At the DFT-r2SCAN level, YCoGa5 in P4/mmm shows a density of 6.958 g/cm³, a mean distance to the nearest neighbour of 2.594 Å, a lattice constant a of 4.184 Å, a lattice constant c of 6.768 Å and a mean distance from the Co site to its 8 nearest neighbours of 2.448 Å. Measurements on it find a = 4.218, c = 6.805 Å (HoCoGa5 type).
According to r2SCAN+rVV10, NaSrMo2O6 in P4/mmm (no spin) has a density of 5.53 g/cm³, a cohesive energy of 5.69 eV/atom and a states at Fermi level of 0.275 per eV per atom.